Calculated properties

NaLa2TaS6 in P21/c by MACE-MPA-0+D3(BJ) (machine-learned potential) -> unit cell volume (Z = 2) 443.5 Å³
Sr4MgZnAl2In4 in P1, no. 1 by r²SCAN -> unit cell volume 335.1 Å³, number of formula units Z 1
Ca2Ag5 in Ibam, no. 72 by r²SCAN -> unit cell volume (28 atoms) 608.4 Å³
RbCuSc2Se4 in Cmcm, no. 63 by r2SCAN+rVV10 -> unit cell volume (32 atoms) 749.8 Å³
PtNi2Si4 in R-3m, no. 166 by r²SCAN -> unit cell volume (hexagonal axes, Z = 3) 284.8 Å³
Sn2SSe in R-3m by GGA-PBEsol -> unit cell volume (hexagonal axes) 298.6 Å³, number of atoms in the cell 12
Mg2MnNb2O8 in C2/c by r²SCAN -> unit cell volume 588.1 Å³, number of atoms in the cell 52
CsRb2GeF7 in P4/mbm, no. 127 by r²SCAN -> unit cell volume (Z = 2) 393.4 Å³
magnesium niobate (MgNb2O6) in Pbcn, no. 60 by r²SCAN -> unit cell volume (36 atoms) 408.6 Å³, volume per atom 11.35 Å³
monoclinic KO3Cl by GGA-PBEsol -> unit cell volume 172.5 Å³, number of formula units Z 2
Ga2Al2Sb3As in R3m by GGA-PBEsol -> unit cell volume (hexagonal axes) 659.9 Å³, number of formula units Z 3, volume per atom 27.49 Å³
NaCa4B3N6 in Im-3m by r²SCAN -> unit cell volume (28 atoms) 376.3 Å³
Ag16TiGe7O24 in P1, no. 1 by HSE -> unit cell volume 708.0 Å³, number of formula units Z 1
ordered AlAs0.5Sb0.5 in Cm, no. 8 by r²SCAN -> unit cell volume 208.7 Å³, number of atoms in the cell 8
MoSTe in Cm, no. 8 by PET-OMAD-S+D3(BJ) (machine-learned potential) -> unit cell volume 356.1 Å³, number of atoms in the cell 18
Ta3Ti in Fm-3m, no. 225 by PET-OMat-S (machine-learned potential) -> unit cell volume 287.6 Å³, number of atoms in the cell 16